Computed values

Crystal  Symmetry  Method  Result
cubic Ba2GeHg  Fm-3m  DFT (r2SCAN)  lowest optical phonon frequency at Γ (imaginary shown as negative) 52.59 cm-1; direction-averaged CLTE at 300 K 17.28 ×10⁻⁶ K⁻¹; heat-capacity-weighted average of the mode Grüneisen parameters at 300 K 1.347; Cp at 300 K 101.28 J/(mol K); S_298.15 220.08 J/(mol K)
Rb3Re2O8  R-3m  DFT (r2SCAN)  energy above the hull (EAH) 12 meV/atom; E_coh per atom 5.07 eV per atom; D(EF) 0.54 per eV per atom; bare electronic specific heat coefficient γ 16.6 mJ/(mol K²); volumetric mass density 5.12 g/cm^3; formation energy with SOC -1.975 eV per atom
tetragonal MgPdSr  P4/nmm  DFT (r2SCAN)  energy above the hull (EAH) 8 meV/atom; E_coh per atom 3.06 eV per atom; D(EF) 0.36 per eV per atom; bare electronic specific heat coefficient γ 2.52 mJ/(mol K²); volumetric mass density 4.72 g/cm^3
SrSc2Mg9  R-3m  DFT (r2SCAN)  energy above the hull (EAH) 43 meV/atom; E_coh per atom 2.11 eV per atom; D(EF) 0.74 per eV per atom; bare electronic specific heat coefficient γ 20.9 mJ/(mol K²); volumetric mass density 2.16 g/cm^3